DFT results

[MEAM (force field)] Ti7Co6 (space group R-3m): volume of the conventional unit cell (hexagonal axes) = 519.6 Å³, number of atoms in the cell = 39